{"formula": "monoclinic LaMg2AsS5", "sg": "Cc, No. 9", "xc": "r2SCAN+rVV10", "cell volume [Å³]": 743.4, "number of atoms in the cell": 36}